Simulation summary

compound & space group & system & functional & remark & result & observed \\
\hline
La3CrWO6S3 & P63/m & - & r2SCAN and HSE06 & - & high-frequency dielectric constant 5.74; lattice contribution to the static dielectric constant 14.5; refractive index (RI) 2.40; optical birefringence 0.188; reflectivity below the band gap 0.169; electronic polarizability 31.4 Å³ per formula unit & - \\
LiBa$_4$Ta$_3$O$_{12}$ & P6$_3$mc & at the r2SCAN+D4 geometry & DFT (r2SCAN) & - & high-frequency dielectric constant 4.34 & - \\
2H-silver indium oxide & - & - & DFT (r2SCAN) & - & high-frequency dielectric constant 5.08; lattice contribution to the static dielectric constant 3.39; refractive index (RI) 2.25; optical birefringence 0.073; reflectivity below the band gap 0.149; electronic polarizability 8.12 Å³ per formula unit & - \\
chalcopyrite zinc silicon arsenide & I$\bar{4}$2d & - & DFT (r2SCAN) & - & high-frequency dielectric constant 10.98; frequency of the softest optical mode at the Brillouin-zone center 81 cm^-1; maximum phonon frequency ω$_{max}$ at Γ (with NAC) 408 cm^-1; mean polar phonon frequency 246 cm^-1 & electronic permittivity 10.475 (along c) \\
LiAsF$_6$·H$_2$O & Imma & - & hybrid DFT (HSE06) & - & high-frequency dielectric constant 1.92; refractive index (RI) 1.39; optical birefringence 0.013; reflectivity below the band gap 0.026; electronic polarizability 6.69 Å³ per formula unit & - \\
Ba$_3$LaRhO$_6$ & R$\bar{3}$c & - & DFT (r2SCAN) & - & high-frequency dielectric constant 4.79; lattice contribution to the static dielectric constant 12.4; refractive index (RI) 2.19; optical birefringence 0.144; reflectivity below the band gap 0.139; electronic polarizability 24.6 Å³ per formula unit & - \\
BaLaCrTiO$_6$ & F$\bar{4}$3m & - & r2SCAN+U and HSE06 & has imaginary modes & high-frequency dielectric constant 5.24; refractive index (RI) 2.29; optical birefringence 0.000; reflectivity below the band gap 0.153; electronic polarizability 17.1 Å³ per formula unit; highest polar longitudinal optical phonon frequency 731 cm^-1 & - \\
SrZrSi$_2$O$_7$ & P2$_1$/c & - & DFT (r2SCAN) & - & high-frequency dielectric constant 3.08; lattice contribution to the static dielectric constant 7.56; refractive index (RI) 1.75; optical birefringence 0.009; reflectivity below the band gap 0.075; electronic polarizability 14.4 Å³ per formula unit & - \\